Compound & Symmetry & Method & Cell volume (20 atoms) [Å³] \\
\hline
Ga4BPAs4 & Imm2 & DFT-PBEsol & 403.2 \\